Calculated properties

Formula	Symmetry	Method	Energy offset between the first and second valence bands [eV]
C14H10ClN3Pd	C2/c	r2SCAN+rVV10	0.15
Ti5CaSr2Ba2O15	Pm, no. 6	r²SCAN	0.04
LaSrLiO3	Pnma, no. 62	r²SCAN	0.00
RhAsTe	Pca21	r²SCAN	0.28
C8H11N3O6S	P-1, no. 2	r2SCAN+rVV10	0.06
SnGa2CaO6	R3, no. 146	r²SCAN	0.04
RhCr2RbO8	C2/m, no. 12	r²SCAN	0.33
VFr2SeS2	C2/m, no. 12	r2SCAN+rVV10	1.01
Rb3SrHg2F9	P-3m1	r²SCAN	0.00
CsAlSe2O8	C2/m, no. 12	r²SCAN	0.16
SiH2Cl6	C2/c, no. 15	r2SCAN+rVV10	0.00
GaBiSeO6	P-31c, no. 163	r²SCAN	1.06
LaS2H2Br	P21/m, no. 11	r²SCAN	0.26
AlBeF5	C2/c, no. 15	r²SCAN	0.09
C7H12O10SZn	Cc, no. 9	r2SCAN+rVV10	0.00
Cs2GeI2Cl4	I4/mmm, no. 139	r2SCAN+rVV10	0.00
Sn3Ca2O8	C2/m, no. 12	r²SCAN	0.00
RhCoY2O6	P21/c, no. 14	r2SCAN+U	0.00
Bi6ZnO8(SO4)2	C2	r²SCAN	0.19
MgSr2AsP	Cmc21, no. 36	r2SCAN+rVV10	0.16
TaAg3Se3S	R3m, no. 160	r2SCAN+rVV10	0.05
LaSrNaH6	P3, no. 143	r²SCAN	0.00
C9H13NO3	P21	r2SCAN+rVV10	0.00
W2KRb3S8	P-3m1, no. 164	r2SCAN+rVV10	0.02
K2PO4	P21/c, no. 14	r²SCAN	0.00
Bi2Ca6AsP	P21/c, no. 14	r2SCAN+rVV10	0.01
AuLiS	Fddd, no. 70	r²SCAN	0.00
Sr4Li2Si4ON8	P4/mnc, no. 128	r²SCAN	0.00
K2H3PO8Se	Pc, no. 7	r²SCAN	0.03
CaFe2O4-type Ga2CaO4	-	r²SCAN	0.00
ScSeS	C2/m, no. 12	r²SCAN	0.78
TbTlS2	R-3m, no. 166	r2SCAN+rVV10	1.04